HSE06 run on Ca3Mg2Ga (space group Cmmm), (100) surface, 8.0 Å film finished: density of states within about 0.2 eV of the Fermi level = 0.657 states/eV per atom
r2SCAN run on tetragonal Sc2MgRh3 (space group P4/mmm) finished: states at the Fermi level = 0.31 per eV per atom
AM05 run on orthorhombic BaCu3O4 (space group Cmmm) (remark: doubtful) finished: magnetic moment = 0.00 μB per atom
HSE06 run on hexagonal La2O3 (space group P-3m1) finished: theoretical band gap = 5.29 eV; vs experimental value: band gap = 5.9 eV
r²SCAN+rVV10 run on orthorhombic Ba(SCN)Cl·H2O (space group Pnma) finished: exfoliation energy = 34.6 meV/Å², exfoliation energy = 60 meV/atom, exfoliation energy without relaxing the layer = 42.5 meV/Å², layer ionisation energy = 6.32 eV
r2SCAN run on tetragonal Pt5GaSn (space group P4/mmm) finished: resistivity times mean free path along worst axis = 22.6 ×10⁻¹⁶ Ω m²
HSE06 run on ThCuAsO (space group P4/nmm), Y substituting for Th, 1 in 8 (remark: doubtful: it includes the strain energy of another functional's geometry) finished: substitution energy = 0.55 eV
HLE17 run on monoclinic BaPbHgO2I2 (space group Cm) finished: hole mass (harmonic mean over directions) = 1.734 m_e
AMSET without the carriers' screening of phonons (r²SCAN's bands fitted to HSE06's, with spin-orbit coupling) run on rhombohedral CdAlBiTe (space group R3m) finished: share of polar phonons in the pure crystal's scattering of holes at 600 K = 91 %, ratio of the best axis's peak power factor with holes at 600 K by AMSET to the worst axis's at that doping = 2.0, peak power factor with holes at 600 K by AMSET along the best axis = 14.8 μW/(cm K²), conductivity with 10¹⁹ holes per cm³ at 600 K by AMSET = 245 S/cm, mobility with 10¹⁹ holes per cm³ at 600 K by AMSET = 153 cm²/(V s)
r2SCAN run on monoclinic Er2NiGe (space group P21/m) finished: density = 9.31 g/cm³, energy above competing phases = 28 meV/atom, states at Fermi level = 0.23 per eV per atom
r2SCAN run on cubic ordered Ga0.25Al0.75P (space group P-43m) finished: electrons per atom (filled shells, Ga 4s) = 1.0, band centre from the valence band top (filled shells, Ga 4s) = -6.84 eV, electrons per atom (filled shells, Ga 4p) = 1.8, electrons per atom (filled shells, Al 3p) = 1.7, electrons per atom (filled shells, P 3p) = 3.9, band centre from the valence band top (filled shells, P 3p) = -2.55 eV
r2SCAN run on β-Ga2O3 (space group C2/m), Al on Ga's site next to S on O's site (remark: Al_Ga–S_O(+6) can rearrange into a lower defect; Al_Ga–S_O(+6) may not be converged; the host may rearrange around Al_Ga–S_O(+6)) finished: metastable transition level above valence band (+6/+5) = -0.13 eV
RPBE run on tetragonal Cr5B3 (space group I4/mcm) finished: spin moment of Cr = 0.00 μB
r²SCAN+SOC run on cubic RhSbTe (space group P213) finished: r2SCAN gap with the coupling = 0.51 eV
r2SCAN run on tetragonal MgTi2Ir2CuAl2 (space group P-4m2) (remark: metallic, and in good metals electrons carry most of the heat) finished: bulk over shear modulus = 2.41, longitudinal sound speed = 5.52 km/s, transverse sound speed = 2.85 km/s, mean sound speed = 3.19 km/s, Debye temperature = 390 K, minimum lattice thermal conductivity = 1.1 W/(m K)
r²SCAN+U run on cubic Cu3ZnCo4O12 (space group Im-3) finished: states at the Fermi level per eV per atom of its element (Cu 3d) = 0.018, states at the Fermi level per eV per atom of its element (Zn 3d) = 0.020, states at the Fermi level per eV per atom of its element (Co 3d) = 0.48, states at the Fermi level per eV per atom of its element (O 2p) = 0.37